Simulation summary

When rhombohedral graphite (C) is calculated with optB88-vdW, the volume of the conventional unit cell (hexagonal axes, 6 atoms) is 52.56 Å³.

When hP12-WB$_{2}$ is calculated with r2SCAN+rVV10, the volume of the conventional unit cell is 109.1 Å³ and the number of formula units Z is 4.

We ran GGA-PBEsol on Cu3Au-type Pt$_{3}$Sn and found that its unit-cell volume is 64.30 Å³ and its number of atoms in the cell is 4.

We ran r2SCAN-L on PtPd$_{2}$Cd (P4/mmm) and found that its cell volume (4 atoms) is 65.40 Å³.

We ran PET-MAD-S 1.6 (machine-learned potential) on Ga$_{2}$AlAs$_{3}$ (I$\bar{4}$m2) and found that its volume of the conventional unit cell (12 atoms) is 274.3 Å³.

When SrMnO$_{3}$ (R$\bar{3}$c) is calculated with AM05 (remark: not the ground state), the volume of the unit cell (hexagonal axes, 30 atoms) is 328.1 Å³.

We ran GGA-PBEsol on Sr$_{3}$Nb$_{2}$S$_{7}$ (C2/m) and found that its conventional cell volume (24 atoms) is 550.9 Å³.

When Ru$_{2}$CuAl$_{3}$ (Cmmm) is calculated with r²SCAN, the cell volume V is 157.3 Å³, the number of formula units Z is 2 and the volume per atom is 13.11 Å³.